According to DFT-r2SCAN, PdIn3 (space group P4/mmm, No. 123) has a unit cell volume of 87.80 Å³ and a number of atoms in the cell of 4.

At the SG4 level, Tl2ZnF4 (space group I4/mmm, No. 139) shows a volume of the unit cell (14 atoms) of 235.2 Å³.

At the DFT-r2SCAN level, TiNbSi4 (space group F222, No. 22) shows a volume of the conventional unit cell (24 atoms) of 342.9 Å³ and a volume per atom of 14.29 Å³.

At the DFT-r2SCAN level, Zr4RuTe4 (space group I4/m, No. 87) shows a unit cell volume (Z = 2) of 444.6 Å³.